First-principles data

At the r2SCAN+U level, the calcium copper technetium oxide CaCu3Tc4O12 (space group Im-3) shows a noncollinear stabilization energy with the crystal structure held fixed of 15.0 meV per magnetic atom, an energy lowering from the most stable planar or collinear to a non-coplanar spin structure of 0.0 meV per magnetic atom and a net magnetization μ₀M with unconstrained spin directions of 0.09 T.